Simulation summary

Crystal & Symmetry & Case & Method & Result \\
\hline
SrCaO2 & I41/amd, #141 & +1.5% uniaxial strain along [110] & HSE06 hybrid DFT & calculated bandgap 4.98 eV \\
Sc3Sb2S & P-3m1, #164 & - & r2SCAN meta-GGA & shortest Sc–S bond length 2.70 Å; shortest Sc–Sb bond length 2.90 Å \\